Compound  Space group  Functional  Result
Al3GaCdZnO8  R3m  r2SCAN+D3(BJ)  volume of the unit cell (hexagonal axes) 424.7 Å³; number of formula units Z 3; volume per atom 10.11 Å³
LiCrHfSe4  P2/m  r2SCAN meta-GGA  volume of the unit cell (Z = 1) 155.2 Å³